DFT results

MgCaSrBaSi2O8 [P3m1, no. 156]
functional: r2SCAN
largest purely electronic Pockels coefficient rel: 0.09 pm/V

V3NbO10 [P-4m2, no. 115]
functional: r²SCAN and r²SCAN+rVV10
largest purely electronic Pockels coefficient rel: 0.08 pm/V